Compound  Symmetry  Method  Volume [Å³/atom]
Na2Mn9O18  Pbam, No. 55  r²SCAN+U  10.9
Hg2GeSe2S2  P21, No. 4  r²SCAN  25.6